Calculated properties

Crystal	Space group	Functional	Result
epsilon-iron monosilicide	-	PBE	volume of the conventional unit cell 88.56 Å³; number of atoms in the cell 8
TiNbRu2	P4/mmm	OFR2	volume of the conventional unit cell (4 atoms) 59.68 Å³